According to r2SCAN, SrPd2InGa2 [P-3m1] has a states at the Fermi level per eV per atom of its element (Sr 4d) of 0.30, a states at the Fermi level per eV per atom of its element (Pd 4d) of 0.15, a states at the Fermi level per eV per atom of its element (In 5s) of 0.029, a states at the Fermi level per eV per atom of its element (In 5p) of 0.24, a states at the Fermi level per eV per atom of its element (Ga 4s) of 0.039 and a states at the Fermi level per eV per atom of its element (Ga 4p) of 0.33.